Computed values

At the DFT-r2SCAN level, OSb$_2$Sr$_4$ [I4mm, tetragonal] (-1% uniaxial strain along [001]) shows a wavenumber of the lowest-lying optical phonon at the Brillouin zone centre (negative if imaginary) of 25.70 cm⁻¹, a one-third of the trace of the high-frequency dielectric tensor of 7.181 and an isotropically averaged refractive index n(λ → ∞) of 2.680.
According to r²SCAN+rVV10, ZrMoSe3Te [P3m1] (at 4 GPa) has a wavenumber of the lowest-lying optical phonon at the Brillouin zone centre (negative if imaginary) of 28.92 cm⁻¹.
According to PET-OMat-S (machine-learned potential), AgAl$_4$ [R$\bar{3}$m, rhombohedral] has a wavenumber of the lowest-lying optical phonon at the Brillouin zone centre (negative if imaginary) of 68.92 cm⁻¹.
According to DFT-HSE06, AlCu$_3$S$_4$ [I$\bar{4}$2m, tetragonal] has a wavenumber of the lowest-lying optical phonon at the Brillouin zone centre (negative if imaginary) of 91.88 cm⁻¹.